Calculated properties

compound	symmetry	method	calculated band gap [eV]
Ag2 Co1 O4 Si1	I-42m, tetragonal	r2SCAN+rVV10	0.00
CuCr2PaO8	I-4m2	r2SCAN+U	0.64
In1 Ni6 Si1	P4/mmm, tetragonal	r2SCAN	0.00
Cl1 In1	Fm-3m, cubic	r2SCAN+SOC	1.58